TaScO4 (Pnc2), native O interstitial (O_{i})
functional: HSE
(0/2+) level relative to the valence band maximum: 1.23 eV
(0/2+) level's depth below the conduction band minimum: 4.01 eV
(2-/0) level relative to the valence band maximum: 2.69 eV
(2-/0) level's depth below the conduction band minimum: 2.55 eV

alpha-PbO2-type GeO2, O vacancy defect (Vac_{O})
functional: r2SCAN with HSE06 band edges
remark: further charges may be stable
(0/2+) level relative to the valence band maximum: 2.79 eV
(0/2+) level's depth below the conduction band minimum: 1.19 eV

AlScN2 (Pmc2_1), native Al interstitial (Al_{i})
functional: HSE
remark: further charges may be stable
(2+/3+) level relative to the valence band maximum: 3.04 eV
(2+/3+) level's depth below the conduction band minimum: 1.18 eV
(1+/2+) level relative to the valence band maximum: 3.41 eV
(1+/2+) level's depth below the conduction band minimum: 0.81 eV
(0/1+) level relative to the valence band maximum: 4.18 eV
(0/1+) level's depth below the conduction band minimum: 0.04 eV

Ca3BN3 (P4/mmm), Be at the B position (Be_{B})
functional: r2SCAN with HSE06 band edges
(1-/0) level relative to the valence band maximum: 0.05 eV
(1-/0) level's depth below the conduction band minimum: 1.28 eV

SnCa2O4 (Pbam), Sn-on-Ca antisite defect (Sn_{Ca})
functional: r2SCAN with HSE06 band edges
remark: further charges may be stable
(0/2+) level relative to the valence band maximum: 3.23 eV
(0/2+) level's depth below the conduction band minimum: 1.26 eV

SmNaSe2 (R-3m), H interstitial (H_{i})
functional: DD-RSH-CAM
remark: 4f levels left out
(1-/1+) level relative to the valence band maximum: 1.86 eV
(1-/1+) level's depth below the conduction band minimum: 1.15 eV

amorphous Zr33.33O66.67, Pt at the Zr position (Pt_{Zr}), average over sites
functional: HSE
remark: this method failed its lab check; a learned potential made the glass
(4-/2-) level relative to the valence band maximum: 4.15 eV
(4-/2-) level's depth below the conduction band minimum: 1.06 eV

KGeO(PO4) (Pna21), Ga on Ge's site, site 4a at 0.13 0.5 0.56
functional: HSE
(1-/1+) level relative to the valence band maximum: 1.35 eV
(1-/1+) level's depth below the conduction band minimum: 4.29 eV

Al2ZnO4 spinel, Li at the Zn position (Li_{Zn})
functional: DD-RSH-CAM
remark: further charges may be stable
(1-/0) level relative to the valence band maximum: 2.05 eV
(1-/0) level's depth below the conduction band minimum: 5.86 eV

Ruddlesden-Popper Sr2TiO4 (I4/mmm), interstitial H
functional: DD-RSH-CAM
(1-/1+) level relative to the valence band maximum: 4.33 eV
(1-/1+) level's depth below the conduction band minimum: 0.50 eV

ZnAgPS4 (Pna2_1), Al at the Zn position (Al_{Zn})
functional: HSE
remark: further charges may be stable
(1-/1+) level relative to the valence band maximum: 2.55 eV
(1-/1+) level's depth below the conduction band minimum: 0.85 eV
(3-/1-) level relative to the valence band maximum: 3.29 eV
(3-/1-) level's depth below the conduction band minimum: 0.11 eV

breyite (CaSiO3) (P-1), interstitial O
functional: HSE
remark: further charges may be stable
(1+/2+) level relative to the valence band maximum: 0.49 eV
(1+/2+) level's depth below the conduction band minimum: 6.11 eV
(0/1+) level relative to the valence band maximum: 1.08 eV
(0/1+) level's depth below the conduction band minimum: 5.52 eV
(2-/0) level relative to the valence band maximum: 3.11 eV
(2-/0) level's depth below the conduction band minimum: 3.50 eV